Calculated properties

Within r2SCAN+U, Ba₂CrTaO₆ (Fm3̄m) is found to have an effective mass of electrons of 0.70 m₀. Within r2SCAN+rVV10, Cs₂KCuCl₆ (Fm3̄m) is found to have an effective mass of electrons of 7.90 m₀. Na₃HgAs (P2₁/m) was studied in r2SCAN+rVV10, where its effective mass of electrons equals 0.18 m₀. Within r2SCAN+rVV10, Rb₄CePm₃S₈ (R3̄m) is found to have an effective mass of electrons of 0.65 m₀.